Within r2SCAN meta-GGA, Sr3Pd2P3 (space group Cmcm) is found to have a states at the Fermi level per eV per atom of its element (Sr 4d) of 0.17, a states at the Fermi level per eV per atom of its element (Pd 4d) of 0.30 and a states at the Fermi level per eV per atom of its element (P 3p) of 0.41.
MnAgTlBr5 (space group #15) was studied in r2SCAN+U+rVV10, where its states at the Fermi level per eV per atom of its element (Tl 6s) equals 0.025, its states at the Fermi level per eV per atom of its element (Tl 6p) equals 0.007, its states at the Fermi level per eV per atom of its element (Ag 4d) equals 0.32, its states at the Fermi level per eV per atom of its element (Mn 3d) equals 0.23 and its states at the Fermi level per eV per atom of its element (Br 4p) equals 0.32.
Within r2SCAN+rVV10, RhBa4I4 (space group #12) is found to have a states at the Fermi level per eV per atom of its element (Ba 5d) of 0.52, a states at the Fermi level per eV per atom of its element (Rh 4d) of 0.052 and a states at the Fermi level per eV per atom of its element (I 5p) of 0.030.
Within r2SCAN meta-GGA, Zn10Cu2Mg (space group #69) is found to have a states at the Fermi level per eV per atom of its element (Cu 3d) of 0.080 and a states at the Fermi level per eV per atom of its element (Zn 3d) of 0.008.
RhRuYGe2 (space group #119) was studied in r2SCAN meta-GGA, where its states at the Fermi level per eV per atom of its element (Y 4d) equals 0.53, its states at the Fermi level per eV per atom of its element (Ru 4d) equals 0.45, its states at the Fermi level per eV per atom of its element (Rh 4d) equals 0.24, its states at the Fermi level per eV per atom of its element (Ge 4s) equals 0.026 and its states at the Fermi level per eV per atom of its element (Ge 4p) equals 0.15.
Within r2SCAN meta-GGA, GaZnCu4TiSc (space group #123) is found to have a states at the Fermi level per eV per atom of its element (Sc 3d) of 0.79, a states at the Fermi level per eV per atom of its element (Ti 3d) of 0.86, a states at the Fermi level per eV per atom of its element (Cu 3d) of 0.087, a states at the Fermi level per eV per atom of its element (Zn 3d) of 0.015, a states at the Fermi level per eV per atom of its element (Ga 4s) of 0.010 and a states at the Fermi level per eV per atom of its element (Ga 4p) of 0.18.
Within r2SCAN meta-GGA, In2ZnAg6 (space group #136) is found to have a states at the Fermi level per eV per atom of its element (Ag 4d) of 0.045, a states at the Fermi level per eV per atom of its element (Zn 3d) of 0.006, a states at the Fermi level per eV per atom of its element (In 5s) of 0.094 and a states at the Fermi level per eV per atom of its element (In 5p) of 0.52.
GaZn3Ba2 (space group #8) was studied in r2SCAN meta-GGA, where its states at the Fermi level per eV per atom of its element (Ba 5d) equals 0.65, its states at the Fermi level per eV per atom of its element (Zn 3d) equals 0.006, its states at the Fermi level per eV per atom of its element (Ga 4s) equals 0.026 and its states at the Fermi level per eV per atom of its element (Ga 4p) equals 0.51.